Calculated properties

1. triclinic Gd$_3$CuO$_6$ [P-1, no. 2], temperature: 300: Boltzmann equation in r2SCAN+U mean relative phonon linewidth at 300 K (r2SCAN+U) 2.6 %, relative contribution of phonon coherences to the lattice thermal conductivity at 300 K (BTE, r2SCAN+U) 12.82 %